ilmenite-type MnSnO3 by PBEsol => magnetic moment 0.00 μB per formula unit
BaGd2CuO5 [Pnma] by r2SCAN (remark: in its own antiferromagnetic order) => total magnetic moment per formula unit 0.00 μB
trigonal Sc-Zr-Ta-Fe compound ScZrTa2Fe8 [P3m1] by r2SCAN => magnetic moment 15.28 μB per formula unit
cubic Fe-Ru compound Fe7Ru [Im-3m] by LDA (remark: another spin order may be lower) => total spin moment 14.70 μB per formula unit